Within r2SCAN, VFeRu₂ intermetallic (Fm-3m, cubic) is found to have a magnetic moment of 1.17 Bohr magnetons per atom.

The point defect Hᵢ in B8 magnesium telluride was studied in HSE06, where its transition level (-/+) above Ev equals 1.34 eV and its transition level (-/+) below Ec equals 0.17 eV.

the potassium aluminum niobium oxide KAl₂NbO₆ (R3, rhombohedral) was studied in PBEsol, where its εs equals 13.1.

CsGeB₃O₇ (Pna2₁, orthorhombic) was studied in r2SCAN shifted to the HSE06 gap, where its direct absorption onset at α = 1 μm⁻¹ equals 7.31 eV, its calculated absorption edge offset above Eg equals 0.60 eV, its direct absorption onset at α = 10 μm⁻¹ equals 7.98 eV, its α at 589 nm (direct transitions only) equals 0.00 per μm and its ideal solar cell efficiency for a 0.5 μm thick absorber with direct absorption only equals 0.0 %.

MnSr₂SbO₆ (I4/m, tetragonal) was studied in r2SCAN, where its ρ_calc equals 5.97 g cm⁻³, its signed distance to the hull of all other phases (positive above) equals -7 meV per atom and its cohesion energy equals 5.10 eV per atom.

Within r2SCAN, LiLa₂Sn₆ intermetallic (Cmmm, orthorhombic) is found to have a G of 33 GPa and a Young modulus of 82 GPa.

Within rVV10, ZnNi5 (Cmmm) (remark: without LO-TO splitting) is found to have a highest phonon wavenumber at q = 0 (without LO–TO splitting) of 274 1/cm.

The point defect V_Al in ordered Ga₀.₇₅Al₀.₂₅N (P-43m, cubic) (growth conditions giving the lowest defect formation energy) was studied in r2SCAN with HSE06 band edges, where its formation energy at the VBM for charge state +3 equals 4.70 eV, its formation energy at the VBM for charge state +2 equals 5.48 eV, its formation energy at the VBM for charge state +1 equals 6.66 eV, its formation energy at the VBM for charge state -2 equals 11.27 eV and its formation energy at the VBM for charge state -3 equals 14.21 eV.

the strontium tantalum vanadium oxide Sr₂TaVO₆ (I4/m, tetragonal) was studied in r2SCAN+U, where its K/G equals 1.77, its longitudinal wave speed cL equals 6.72 km s⁻¹, its speed of sound (transverse waves) equals 3.81 km s⁻¹, its average speed of sound equals 4.24 km s⁻¹, its TD equals 544 K and its theoretical minimum κL equals 1.5 W/(m·K).

The neutral point defect Zr_Sb (next to 6 Sb, 3 Ti and 4 Zr) in ordered Zr₀.₅Ti₀.₅Sb (P2₁, monoclinic) (calculated in a cell of 32 atoms) was studied in HSE06, where its mean density of states in a window of roughly ±0.4 eV centred on EF equals 0.469 states/eV per atom.

The point defect Sn_In in InAgGeTe₄ (I-4, tetragonal) was studied in r2SCAN+rVV10 with HSE06 band edges, where its full width at half maximum of the emission band at room temperature for hole capture at charge 0 equals 0.30 eV.

The (100) surface of FePtNi2 (I-4m2) (5.4 Å film) was studied in r2SCAN+rVV10, where its surface energy σ equals 2.77 J m⁻².

Within PBEsol+DMFT at 600 K with a fixed double counting, the aluminum titanium sulfide AlTi₃S₆ (P-1, triclinic) (double counting: fixed, bands: pbesol, kelvin: 600) is found to have a magnetic-ion contribution to the states at the poorer edge of the DMFT gap (0 if there is no gap or a wide band sets it) of 0.00 %.

the lithium nickel technetium oxide LiNiTc₂O₈ (P-3m1, trigonal) was studied in r2SCAN+U, where its net magnetization equals 0.077 T and its Fermi-level spin polarization equals -100 %.

Al₂Ga₂N₃P (Cmm2, orthorhombic) was studied in PBEsol, where its minimum optical phonon frequency ω_min at the Γ point (imaginary modes negative) equals 147.3 1/cm, its lattice thermal conductivity at room temperature, averaged over x, y and z equals 43.17 W/(m·K) and its average lattice thermal conductivity of the isotopically pure crystal at room temperature equals 44.29 W/(m·K).

the iron platinum iodide Fe₂PtI₈ (C2/m, monoclinic) was studied in r2SCAN+U+rVV10, where its magnetic moment equals 0.00 Bohr magnetons per atom.

zirconium(III) chloride (ZrCl₃) (C2/m, monoclinic) (calculated at 600 K) was studied in r2SCAN+rVV10, where its cubic force at classical thermal amplitudes (% of harmonic) equals 27, its four-phonon scattering as a percentage of all scattering of heat-carrying phonons equals 23 and its Wigner coherence term as a percentage of total κL equals 14.

Nb2Ni (I4/mcm) (+2.4% biaxial strain in the (100) plane, other dimensions held) was studied in PBEsol, where its minimum optical phonon frequency ω_min at the Γ point (imaginary modes negative) equals 82.52 1/cm.

Within PBEsol, HgIn4Bi4Se (R3m) is found to have a minimum optical phonon frequency ω_min at the Γ point (imaginary modes negative) of 15.99 1/cm.

Ba₃Zn₈ intermetallic (Immm, orthorhombic) was studied in r2SCAN, where its plasma energy equals 3.62 eV, its RMS Fermi velocity equals 4.32 ×10⁵ m/s, its ρ0λ product equals 17.7 ×10⁻¹⁶ Ω m², its min. plasma freq. equals 3.04 eV, its maximum plasma frequency equals 3.94 eV and its resistivity × MFP along the best axis equals 14.2 ×10⁻¹⁶ Ω m².

Within r2SCAN with HSE06 band edges, the point defect Mg_Cu in BeCu₂SiS₄ (I-42m, tetragonal) is found to have an unpaired-spin count for q = +1 of 0.00, an unpaired-spin count for q = 0 of 1 and an unpaired-spin count for q = -1 of 0.00.

the indium gallium aluminum nitride In₃GaAl₂N₆ (P3m1, trigonal) was studied in LDA, where its formation energy per atom equals -0.71 eV per atom.

Within HSE06, Si_Al-Ge_Al in α-aluminum(III) oxide (R-3c, rhombohedral) is found to have a metastable double acceptor level (2-/-) above Ev of 6.13 eV and a metastable double acceptor level (2-/-) below Ec of 1.98 eV.

Within r2SCAN, the terbium chromium carbide Tb₂Cr₂C₃ (C2/m, monoclinic) is found to have a bulk modulus B0 of 155 GPa.